Simulation summary

Formula; Space group; Method; Noncollinear (NCL) energy gain ΔE vs. the lowest collinear (CL) state [meV per magnetic atom]; Energy gain of noncollinear order at fixed geometry [meV per magnetic atom]; Energy gain of noncoplanar order over the lowest coplanar or collinear state [meV per magnetic atom]; Stabilization energy of the most stable spin configuration found, collinear or not, relative to the trial's own configuration [meV per magnetic atom]; Angle between the nearest non-collinear spins [deg]; net magnetic moment per magnetic atom with unconstrained spin directions [Bohr magnetons]
rhombohedral Ba2NiSbO6; R-3m, #166; r2SCAN; 2.0; 1.9; 0.0; 2.0; 120; 0.00